## Ca3 Mg3 Zn2 (space group P-62m)
r2SCAN meta-GGA results
cell volume (Z = 1): 215.6 Å³
volume per atom: 26.96 Å³

## zinc-blende GaP (space group F-43m)
PET-OMat-S (machine-learned potential) results
cell volume V: 166.9 Å³
number of formula units Z: 4